DFT results

| formula | symmetry | theory | result |
|---|---|---|---|
| Ba4Pt | Pm-3m | DFT-PBEsol | conventional cell volume 242.0 Å³; number of formula units Z 1 |
| Ni1 Te4 Zr2 | P-3m1 | DFT-r2SCAN | conventional cell volume (Z = 2) 371.8 Å³; volume per atom 26.56 Å³ |
| Cd3 Hg3 Mg2 Se2 Te6 | P1 | DFT-HSE06 | conventional cell volume 534.0 Å³; number of formula units Z 1 |
| Ag1 Cd2 Ga1 Te4 | I-42m | DFT-r2SCAN | conventional cell volume (Z = 2) 526.9 Å³ |
| La2 Mg1 O4 | I4/mmm | DFT-r2SCAN | conventional cell volume 190.0 Å³; number of formula units Z 2 |
| Pd8 Ta1 | I4/mmm | vdW-DF-C09 | conventional cell volume 265.5 Å³; number of atoms in the cell 18; volume per atom 14.75 Å³ |
| Au6 Cu5 | Immm | MACE-MPA-0 (machine-learned potential) | conventional cell volume 350.0 Å³; number of formula units Z 2 |
| Ca1 O2 Sr1 | I4_1/amd | DFT-PBEsol | conventional cell volume (16 atoms) 243.3 Å³ |